When a missing Cu atom in LiCuO (space group I4/mmm) is calculated with r2SCAN with HSE06 band edges (remark: further charges may be stable), the transition level above valence band (0/-1) is 0.37 eV and the transition level below conduction band (0/-1) is 1.92 eV. We ran DFT-HSE06 on interstitial O in BaSrO2 (space group R-3m) and found that its transition level above valence band (0/-2) is 2.65 eV and its transition level below conduction band (0/-2) is 1.35 eV. When S on O's site in Dy2O3 (space group Ia-3) is calculated with DD-RSH-CAM (remark: further charges may be stable; 4f levels left out), the transition level above valence band (+4/+2) is 2.23 eV, the transition level below conduction band (+4/+2) is 4.68 eV, the transition level above valence band (+2/0) is 2.79 eV, the transition level below conduction band (+2/0) is 4.12 eV, the transition level above valence band (0/-1) is 6.19 eV and the transition level below conduction band (0/-1) is 0.72 eV. When a Cd self-interstitial in CdZnTe$_2$ (space group P3m1) is calculated with r2SCAN+rVV10 with HSE06 band edges (remark: further charges may be stable), the transition level above valence band (+2/+1) is 0.81 eV, the transition level below conduction band (+2/+1) is 0.88 eV, the transition level above valence band (+1/0) is 1.11 eV and the transition level below conduction band (+1/0) is 0.58 eV.